* MoCrP2 (P-6m2): r2SCAN density 6.18 g/cm³, energy above competing phases 94 meV/atom, cohesive energy 4.52 eV/atom, states at Fermi level 0.32 per eV per atom
* Ca2GeN2 (P4_2/mbc, tetragonal): r2SCAN density 3.85 g/cm³, energy above competing phases -41 meV/atom, cohesive energy 4.49 eV/atom, states at Fermi level 0.06 per eV per atom
* SrBi2O6 (P6_3/mcm, hexagonal): r2SCAN density 6.85 g/cm³, energy above competing phases 31 meV/atom, cohesive energy 4.08 eV/atom
* SrAl2Si2 (P-3m1, trigonal): r2SCAN+rVV10 density 2.92 g/cm³, energy above competing phases -57 meV/atom, cohesive energy 4.17 eV/atom, states at Fermi level 0.09 per eV per atom